Task: estimate the r²SCAN+U result for Ba2YbWO6 (space group P-1).
Answer: spin polarization at E_F -100 %

Q: What does r²SCAN give for ZnMn3C (space group Pm-3m, #221)?
A: The spin polarization at E_F is -13 %.

Q: What does r²SCAN+U give for Yb2CoIrO6 (space group C2/m)?
A: The spin polarization at E_F is -100 %.